Task: estimate the PET-OMat-S (machine-learned potential) result for L12-ordered Pt3Co (remark: without LO-TO splitting).
Answer: highest Γ-point phonon frequency 188 cm-1

Task: estimate the r2SCAN+D3(BJ) result for mercury(II) bromide (Cmc2_1) (at a pressure of 3 GPa) (remark: doubtful; without LO-TO splitting).
Answer: highest Γ-point phonon frequency 167 cm-1